DFT results

crystal & space group & functional & remark & result \\
\hline
Hf₂Ti₂Nb₃H & I4̄m2, tetragonal & DFT-r2SCAN & - & net magnetic moment per formula unit 0.00 μB \\
FePd3 & P4/mmm & DFT-PBE & not the ground state & net moment 3.91 μB per formula unit \\
tetragonal Na₃SbS₄ & P4̄2₁c, tetragonal & DFT-r2SCAN & - & net magnetic moment 0.00 μB per formula unit \\
NaRhTiO₄ & Cmc2₁, orthorhombic & DFT-r2SCAN & - & magnetic moment 0.00 μB per formula unit \\